DFT results

We ran r²SCAN on Zr₆MoIn (R-3, No. 148) and found that its absorptive part of the interband relative permittivity at 3 eV is 17 and its absorptive part of the interband relative permittivity at 5 eV is 9.3.
When the C(N)–Vac(N) complex in sinoite (Si₂N₂O) is calculated with HSE (remark: C_N–v_N(+1) can rearrange into a lower defect; C_N–v_N(0) can rearrange into a lower defect; C_N–v_N can rearrange into a lower defect), the (0/+1) thermodynamic transition level above the valence band edge is 1.56 eV and the (0/+1) thermodynamic transition level below the conduction band edge is 5.05 eV.
When KAl11O17 (P63/mmc) is calculated with HSE, the theoretical band gap Eg is 6.73 eV.
We ran r²SCAN on BaPd₂Al₃ (Cmcm, No. 63) and found that its density of states at the Fermi level is 0.40 per eV per atom.
When Sr2MgNi3Sn4 (P-4m2) is calculated with r²SCAN, the volume-normalized absorption cross section of a small nanosphere in water (400–700 nm) is 24 μm²/μm³ and the volume-normalized absorption cross section of a small nanosphere in water (700–1350 nm) is 7.5 μm²/μm³.
We ran r²SCAN on Sc₂Ti₂O₇ (Fd-3m, No. 227) (remark: without LO-TO splitting) and found that its highest-frequency Γ mode without LO–TO splitting is 837 cm^-1.
We ran r²SCAN on Mg₃ZnHg₂S₄Se₂ (P1, No. 1) and found that its mh* (harmonic average over directions) is 0.516 mₑ.
When the (110) surface of In5Bi2Te (Cm) (ending in half a plane of InBi over In) is calculated with r2SCAN+rVV10, the work function Φ is 4.06 eV.